According to DFT-r2SCAN, Al₂AsP (P4̄m2, #115) has an effective mass of electrons in the (001) plane of 0.38 mₑ and an electron effective mass along the c axis of 0.24 mₑ.
According to r²SCAN with spin–orbit coupling, barium hafnium sulfide (Pnma, #62) has an intrinsic Seebeck coefficient at 900 K of -659 μV K⁻¹.
At the DFT-r2SCAN level, CsO₄PPb (Pnma, #62) (T = 300 K) shows a cubic-to-harmonic force ratio in percent at classical thermal displacements of 15.
At the r²SCAN+U level, F₄MgMn (Cmmm, #65) shows an electron DOS effective mass of 0.33 mₑ, a conduction band effective density of states Nc at 300 K of 4.8e+18 cm^-3, an E_CBM(opposite spin) − E_CBM of 0.72 eV, a valence-band hole effective mass of 4.4 mₑ, a DOS effective mass m*_DOS (holes) of 11 mₑ and a VB effective density of states at 300 K of 9.7e+20 cm^-3.
According to DFT-r2SCAN, AlBiO₃ (Pcca, #54) (T = 600 K) has a κ-weighted median phonon group velocity for transport along the least conductive direction of 1.5 km/s and a median τ of heat-carrying phonons along the direction of lowest κ of 5.6 ps.
According to DFT-r2SCAN, Co₂GaNi₂ (R3̄m, #166) has a mean atomic volume of 11 Å³/atom.
At the r²SCAN+rVV10 level, C₈H₁₆N₄S₂ (P1̄, #2) shows a ΔE_hull of 175 meV per atom, a cohesive energy of 4.25 eV/atom and a crystallographic density Dx of 1.42 g cm⁻³.
According to DFT-r2SCAN, Mg6Sb2PN (Fm-3m) has a principal EFG component Vzz at the N site of 0.00 ×10²¹ V/m².
At the DFT-HSE06 level, AsB₅N₄ (I4̄, #82) shows a computed electronic band gap of 4.2 eV.
According to r²SCAN+rVV10, BaHgGeSe4 (Ama2) has a shortest Ge–Se distance of 2.32 Å, a shortest Hg–Se distance of 2.55 Å and a shortest Ba–Se distance of 3.32 Å.
At the DFT-HSE06 level, a S vacancy (V(S)) in HgMg₂S₃ (Fdd2, #43) (16b position, fractional coordinates 0.01, 0.08, 0.88) shows an E(2+/0) - E_VBM of 1.51 eV, an E_CBM - E(2+/0) of 1.24 eV, an E(0/2−) - E_VBM of 2.70 eV and an E_CBM - E(0/2−) of 0.05 eV.
According to rev-vdW-DF2, GeMn₂Sn (I4mm, #107) (+3% equibiaxial strain in (001)) has a density of electronic states g(E) within roughly 0.2 eV on either side of the Fermi level of 0.887 states/eV per atom and a mean magnitude of the group velocity on the Fermi surface of 1.313 10⁵ m/s.